r2SCAN predicts that CsRh₁₀Al₈Te₂ (I4/mmm) has a cell volume (Z = 2) of 704.8 Å³.
r2SCAN gives CoCu₁₀Si (I4/mmm) a unit cell volume of 553.4 Å³, a number of atoms in the cell of 48 and a volume per atom of 11.53 Å³.
PET-OMat-S (machine-learned potential) gives HfWN₂ (P3m1) a unit cell volume (Z = 1) of 53.86 Å³ and a volume per atom of 13.46 Å³.
SevenNet-0+D3(BJ) (machine-learned potential) predicts that Al₂SnO₅ (Pnnm) has a volume of the conventional unit cell (32 atoms) of 403.9 Å³.
PBEsol predicts that Mg₂Sc₃Ni₂ (Cmmm) has a volume of the conventional unit cell (Z = 2) of 266.2 Å³.
r2SCAN+D3 predicts that ScAu (Pm-3m) has a unit cell volume (Z = 1) of 38.04 Å³.
PET-OMat-S (machine-learned potential) gives Sn₃PbSe₄ (Pm3̄m) a unit cell volume of 227.3 Å³, a number of atoms in the cell of 8 and a volume per atom of 28.41 Å³.
HSE06 gives NiCuIn (Amm2) a cell volume of 195.6 Å³ and a number of atoms in the cell of 12.
HSE06 gives UZn₂P₂O₁₀ (C2/m) a cell volume of 390.0 Å³, a number of atoms in the cell of 30 and a volume per atom of 13.00 Å³.
r2SCAN gives Pd2InGa2 (Cm) a unit-cell volume (Z = 2) of 174.5 Å³.
r2SCAN predicts that La₂Rh₆B (Fm3̄m) has a unit cell volume of 582.5 Å³, a number of atoms in the cell of 36 and a volume per atom of 16.18 Å³.
r2SCAN gives Li2Cr2O7·2H2O (C2/c) a volume of the unit cell of 723.5 Å³ and a number of atoms in the cell of 68.
PBEsol gives ReMoPAs₃ (Cm) a unit-cell volume (12 atoms) of 190.0 Å³.
PBEsol gives K₂BiNbO₆ (Pmm2) a cell volume V of 137.7 Å³, a number of atoms in the cell of 10 and a volume per atom of 13.77 Å³.
PET-MAD-S 1.6+D3(BJ) (machine-learned potential) gives CaZnAs (C2/m) a volume of the unit cell (Z = 4) of 266.1 Å³ and a volume per atom of 22.18 Å³.
r2SCAN predicts that RuSi₂O₆ (P2₁) has a cell volume V of 883.4 Å³ and a number of formula units Z of 8.
PBEsol+D3 gives chalcopyrite CuInSe2 (I-42d) a unit-cell volume (Z = 4) of 385.0 Å³.
r2SCAN+rVV10 gives Ca₃SnSe₄ (Cmmm) a volume of the conventional unit cell of 421.3 Å³ and a number of formula units Z of 2.
PBEsol gives LaRhH₆ (R3̄m) a volume of the conventional unit cell (hexagonal axes) of 211.7 Å³ and a number of atoms in the cell of 24.
r2SCAN predicts that Ba₅YbIn₄F₂₄ (P4/m) has a cell volume (34 atoms) of 495.7 Å³ and a volume per atom of 14.58 Å³.
r2SCAN predicts that Co₇Ni₈Ga (P4/mmm) has a unit cell volume of 172.2 Å³ and a number of formula units Z of 1.
PBEsol predicts that RhNi₂AgAl₄ (P4/mmm) has a cell volume of 105.2 Å³, a number of formula units Z of 1 and a volume per atom of 13.15 Å³.
r2SCAN gives rock-salt ZnO (Fm-3m) a unit cell volume of 78.24 Å³, a number of atoms in the cell of 8 and a volume per atom of 9.780 Å³.
PET-MAD-S 1.6 (machine-learned potential) gives Rb₂ZrF₆ (P3̄m1) a unit cell volume (Z = 1) of 154.8 Å³.
r2SCAN predicts that La₃Ni₄Si₄ (I4/mmm) has a cell volume (Z = 2) of 405.2 Å³.
r2SCAN+D3(BJ)-ATM predicts that Ti₄RhPd (P4/mmm) has a cell volume of 92.54 Å³ and a number of formula units Z of 1.
optB86b-vdW gives Ca4Bi2Te3Cl2 (P-3m1) a unit-cell volume (11 atoms) of 356.0 Å³ and a volume per atom of 32.36 Å³.
mBEEF gives MgTi4SnC2 (P-6m2) a unit-cell volume of 120.1 Å³ and a number of formula units Z of 1.
r2SCAN+rVV10 predicts that CaMn2AsP (P21/m) has a unit cell volume of 202.4 Å³, a number of formula units Z of 2 and a volume per atom of 20.24 Å³.
PET-OMAD-S (machine-learned potential) predicts that KH (Fm3̄m) has a unit cell volume of 176.2 Å³ and a number of atoms in the cell of 8.
LDA gives Ag₃In₃TeSe₅ (Cm) a unit cell volume of 527.5 Å³ and a number of formula units Z of 2.
PET-OMat-S (machine-learned potential) predicts that Sr₈N₄Se (F4̄3m) has a cell volume of 1517 Å³ and a number of formula units Z of 4.